First-principles data

* α-HfMo2O8, molybdenum interstitial, in the growth that favours it most: r²SCAN+rVV10 with HSE06 band edges formation energy in the +6 charge state with the Fermi level at the valence band maximum -10.27 eV, formation energy in the +5 charge state with the Fermi level at the valence band maximum -9.36 eV, formation energy in the +4 charge state with the Fermi level at the valence band maximum -7.88 eV, formation energy in the +3 charge state with the Fermi level at the valence band maximum -5.88 eV, formation energy in the +2 charge state with the Fermi level at the valence band maximum -2.12 eV
* SbScSe3 [P21/m], antimony-on-selenium antisite, site 2e at 0.4 0.25 0.16, in the growth that favours it most: r²SCAN+rVV10 with HSE06 band edges formation energy in the 0 charge state with the Fermi level at the valence band maximum 1.23 eV, formation energy in the -1 charge state with the Fermi level at the valence band maximum 1.26 eV